DFT results

| crystal | space group | method | result |
|---|---|---|---|
| BaPd2Al2 | I4/mmm | r2SCAN meta-GGA | cell volume V (Z = 2) 219.6 Å³ |
| Cr4Al | C2/m | MACE-MPA-0 (machine-learned potential) | cell volume V 122.4 Å³; number of atoms in the cell 10 |
| In2GaAlO6 | Cm | DFT (PBEsol) | cell volume V 232.2 Å³; number of formula units Z 2; volume per atom 11.61 Å³ |
| Fe2PtNi9 | No. 164 | DFT (PBE) | cell volume V (12 atoms) 138.1 Å³ |
| NiIr7 | No. 187 | r²SCAN+rVV10 | cell volume V (8 atoms) 109.7 Å³ |
| Tl3PbRu4O14 | No. 166 | r2SCAN meta-GGA | cell volume V (hexagonal axes, 66 atoms) 811.8 Å³ |
| Mg2CoZn2Cu | No. 12 | r2SCAN meta-GGA | cell volume V (12 atoms) 172.7 Å³; volume per atom 14.39 Å³ |
| MgZn2S3 | No. 119 | vdW-DF-cx | cell volume V 252.7 Å³; number of formula units Z 2; volume per atom 21.06 Å³ |
| Mg3MnFe2 | No. 227 | DFT (PBE) | cell volume V 1560 Å³; number of atoms in the cell 96; volume per atom 16.25 Å³ |
| Si2CO2 | No. 5 | r²SCAN+rVV10 | cell volume V (160 atoms) 1827 Å³ |
| LaYIn2Sc4Te4 | No. 107 | DFT-LDA | cell volume V 612.5 Å³; number of atoms in the cell 24 |
| Janus SnSSe | - | PBE+D3(BJ) | cell volume V 72.10 Å³; number of atoms in the cell 3 |